DFT results

When Ag1 Al1 Ge1 Te4 (I4̄) is calculated with r2SCAN+rVV10 shifted to the HSE06 gap, the RI (long-wavelength limit) is 3.12, the ε_∞ is 9.74, the RI at 589 nm is 4.25, the long-wavelength birefringence is 0.025, the birefringence at a wavelength of 589 nm is 0.039 and the optical absorption edge at 1 μm⁻¹ (direct transitions only) is 1.79 eV.
When C2 Lu1 O6 Tl1 (C2/c) is calculated with r2SCAN shifted to the HSE06 gap, the RI (long-wavelength limit) is 1.78, the ε_∞ is 3.18, the RI at 589 nm is 1.81, the long-wavelength birefringence is 0.142, the birefringence at a wavelength of 589 nm is 0.150 and the V-number is 41.
When Sr₄LaMn₅O₁₃ (strontium lanthanum manganese oxide) (Pm) is calculated with r2SCAN+U shifted to the HSE06 gap, the RI (long-wavelength limit) is 2.21, the ε_∞ is 4.87, the RI at 589 nm is 2.34, the long-wavelength birefringence is 0.057, the birefringence at a wavelength of 589 nm is 0.145 and the optical absorption edge at 1 μm⁻¹ (direct transitions only) is 2.79 eV.
We ran r2SCAN shifted to the HSE06 gap on SrLa2SnO6 (R3) and found that its RI (long-wavelength limit) is 1.95, its ε_∞ is 3.79, its RI at 589 nm is 1.98, its long-wavelength birefringence is 0.051, its birefringence at a wavelength of 589 nm is 0.053 and its V-number is 38.